Computed values

We ran r2SCAN+rVV10 on the cubic SrF2(111)/orthorhombic Sr2Ge(100) interface and found that its work of separation is 0.414 J/m2, its minimum distance across the interface d_min is 2.40 Å and its potential step due to the interface dipole is -0.534 eV.
When the tetragonal AlGaAs2(100) [zincblende (110)]/trigonal HfS2(0001) interface is calculated with r2SCAN+rVV10, the work of separation is 0.22 J/m2, the minimum distance across the interface d_min is 3.26 Å and the potential step due to the interface dipole is -0.19 eV.
When the hexagonal WSe2(0001)/orthorhombic AlGaN2(100) [wurtzite (11-20)] interface is calculated with r2SCAN+rVV10, the work of separation is 0.380 J/m2, the minimum distance across the interface d_min is 3.15 Å and the potential step due to the interface dipole is -0.297 eV.
We ran r2SCAN+rVV10 on the WC-type MoP(10-11)/monoclinic CuAl(11-2) interface and found that its work of separation is 3.15 J/m2, its minimum distance across the interface d_min is 2.30 Å and its work function of the film minus that of the substrate is 0.237 eV.
We ran r2SCAN+rVV10 on the orthorhombic Ag3Sn(001)/α2-Ti3Al(10-10) interface and found that its work of separation is 3.21 J/m2, its minimum distance across the interface d_min is 2.66 Å and its work function of the film minus that of the substrate is 1.00 eV.
We ran r2SCAN+rVV10 on Fd-3m LiGa(111) on Im-3m Li(111) and found that its work of separation is 1.16 J/m2, its minimum distance across the interface d_min is 2.55 Å and its work function of the film minus that of the substrate is 0.0801 eV.
We ran r2SCAN+rVV10 on the SnSe(100) (Pnma)/wurtz-stannite Cu2CdSiS4(010) interface and found that its work of separation is 0.325 J/m2, its minimum distance across the interface d_min is 2.49 Å and its potential step due to the interface dipole is -0.341 eV.
We ran r2SCAN+rVV10 on the cubic PbS(100)/δ-UO3(100) interface and found that its work of separation is 0.352 J/m2, its minimum distance across the interface d_min is 2.79 Å and its potential step due to the interface dipole is -0.973 eV.
We ran r2SCAN+rVV10 on R-3m RbHoS2(0001) on R-3m Sb2Te2Se(0001) and found that its work of separation is 0.23 J/m2, its minimum distance across the interface d_min is 3.88 Å and its potential step due to the interface dipole is -1.92 eV.
We ran r2SCAN+rVV10 on the bcc Cr(110)/cubic C(110) interface (remark: this method failed a lab check: work of separation) and found that its work of separation is 6.12 J/m2.
When the tetragonal Nb5Te4(110)/tetragonal BaTiO3(210) interface is calculated with r2SCAN+rVV10 (remark: this method failed a lab check: work of separation), the work of separation is 0.84 J/m2.
We ran r2SCAN+rVV10 on the monoclinic Nb2O5(100)/hexagonal WSe2(0001) interface and found that its work of separation is 0.403 J/m2, its minimum distance across the interface d_min is 3.06 Å and its potential step due to the interface dipole is 0.365 eV.
We ran r2SCAN+rVV10 on the tetragonal CuAlS2(103)/tetragonal CuGaS2(103) interface, coincidence cell 4 and found that its work of separation is 2.00 J/m2, its closest atomic contact across the interface is 2.26 Å and its interface dipole barrier is 0.58 eV.
When Pm-3m YAg(100) on Fd-3m LaRu2(100) is calculated with r2SCAN+rVV10, the work of separation is 3.00 J/m2, the minimum distance across the interface d_min is 2.53 Å and the work function of the film minus that of the substrate is -0.40 eV.
When Fm-3m Co2FeAl(110) on P21/m Ta2Se3(10-1) is calculated with r2SCAN+rVV10, the work of separation is 1.38 J/m2, the minimum distance across the interface d_min is 2.30 Å and the work function of the film minus that of the substrate is 0.27 eV.
When Fm-3m MgS(100) on I-42d CuAlS2(110) is calculated with r2SCAN+rVV10, the work of separation is 0.691 J/m2, the minimum distance across the interface d_min is 2.36 Å and the potential step due to the interface dipole is -1.85 eV.
We ran r2SCAN+rVV10 on Fm-3m TaC(100) on Pnnm PtGe2(101) and found that its work of separation is 1.81 J/m2, its minimum distance across the interface d_min is 2.22 Å and its work function of the film minus that of the substrate is -0.85 eV.
We ran r2SCAN+rVV10 on the hexagonal MoN(11-20)/monoclinic Nb2O5(100) interface (remark: this method failed a lab check: work of separation) and found that its work of separation is 2.47 J/m2.
We ran r2SCAN+rVV10 on Pnnm InS(100) on P-4m2 Si3Ge(112) [diamond structure (110)] and found that its work of separation is 1.13 J/m2, its minimum distance across the interface d_min is 2.16 Å and its potential step due to the interface dipole is 0.52 eV.
We ran r2SCAN+rVV10 on the cubic NaBr(110)/tetragonal K2PtCl4(001) interface, coincidence cell 2 and found that its work of separation is 0.211 J/m2, its minimum distance across the interface d_min is 2.73 Å and its potential step due to the interface dipole is 1.72 eV.
We ran r2SCAN+rVV10 on the fcc Cu(100)/cubic ScF3(100) interface (remark: this method failed a lab check: work of separation) and found that its work of separation is 0.486 J/m2.
We ran r2SCAN+rVV10 on a bilayer of NiC4N2H8O4 and found that its work of separation is 0.56 J/m2, its interlayer shear stiffness is 20.4 GPa/nm and its interlayer gap between outermost atomic planes is 1.238 Å.
We ran r2SCAN+rVV10 on P4/nmm Bi2OS2(001) on P-4m2 AlInP2(001) [zincblende (100)] and found that its work of separation is 0.64 J/m2, its minimum distance across the interface d_min is 2.96 Å and its potential step due to the interface dipole is -0.49 eV.
When the orthorhombic GdAlO3(001)/rhombohedral CaCN2(01-12) interface is calculated with r2SCAN+rVV10, the work of separation is 1.60 J/m2, the minimum distance across the interface d_min is 2.22 Å and the potential step due to the interface dipole is 1.02 eV.